First-principles data

According to r2SCAN meta-GGA, HfRh4Zn2Sn (P4/mmm) has a ΔE_f of -0.73 eV/atom.
At the HSE06 hybrid DFT level, orthorhombic Ca₇Sn₃O₂ (Cmmm, orthorhombic) shows a ΔE_f of -1.41 eV/atom.
According to r2SCAN meta-GGA, NaPd6InO8 (Pm-3) has a ΔE_f of -0.90 eV/atom.
At the SOGGA level, orthorhombic LaAg₄In (Cmmm, orthorhombic) shows a ΔE_f of -0.25 eV/atom.
According to r2SCAN+U, V2O3 (C2/c) has a ΔE_f of -2.52 eV/atom. In the lab, V2O3 (R-3c) shows a formation enthalpy of -296 kcal/mol (298 K).
At the r2SCAN meta-GGA level, cubic Mo₃Fe₃C (Fd3̄m, cubic) shows a ΔE_f of 0.00 eV/atom.
At the PET-OMAD-S (machine-learned potential) level, tetragonal GeSi₉ (I4̄, tetragonal) shows a ΔE_f of 0.00 eV/atom.
According to HSE06 hybrid DFT, hexagonal YAgSi (P6₃/mmc, hexagonal) has a ΔE_f of -0.61 eV/atom.